Computed values

| Compound | Space group | Method | Result |
|---|---|---|---|
| hexagonal Mg₂CoGa | P6₃/mmc, No. 194 | r2SCAN | average Bader charge of Mg 1.47 e; average Bader charge of Co -2.07 e; average Bader charge of Ga -0.86 e |
| orthorhombic arsenic(V) chloride | Pmmn, No. 59 | r2SCAN+rVV10 | average Bader charge of As 1.90 e; average Bader charge of Cl -0.38 e |
| tetragonal Sc₂InSb | I4̄m2, No. 119 | r2SCAN | average Bader charge of Sc 1.36 e; average Bader charge of In -1.21 e; average Bader charge of Sb -1.52 e |
| Sr2AgIn3 | Cm | r2SCAN | average Bader charge of Sr 1.35 e; average Bader charge of Ag -0.83 e; average Bader charge of In -0.62 e |
| Ba3SrB24 | P4/mmm | r2SCAN | average Bader charge of Ba 1.43 e; average Bader charge of Sr 1.55 e; average Bader charge of B -0.24 e |
| Mn3PdPt12 | P4/mmm | r2SCAN | average Bader charge of Mn 1.13 e; average Bader charge of Pd 0.16 e; average Bader charge of Pt -0.30 e |
| rhombohedral InPF₆ | R3̄m, No. 166 | r2SCAN | average Bader charge of In 0.99 e; average Bader charge of P 3.99 e; average Bader charge of F -0.83 e |
| monoclinic Ag₃GeCl₂F₆ | C2/m, No. 12 | r2SCAN | average Bader charge of Ag 0.85 e; average Bader charge of Ge 2.79 e; average Bader charge of Cl -0.45 e; average Bader charge of F -0.74 e |
| triclinic Mo₃S₄ | P1̄, No. 2 | r2SCAN | average Bader charge of Mo 1.16 e; average Bader charge of S -0.87 e |
| orthorhombic Na₂ZnSi | Cmcm, No. 63 | r2SCAN | average Bader charge of Na 0.80 e; average Bader charge of Zn -0.30 e; average Bader charge of Si -1.30 e |
| monoclinic Ba₃CuTa₂O₉ | C2/m, No. 12 | r2SCAN+U | average Bader charge of Ba 1.60 e; average Bader charge of Cu 1.28 e; average Bader charge of Ta 2.94 e; average Bader charge of O -1.33 e |
| tetragonal ZrRhPd₂ | P4/mmm, No. 123 | r2SCAN | average Bader charge of Zr 1.78 e; average Bader charge of Rh -0.63 e; average Bader charge of Pd -0.57 e |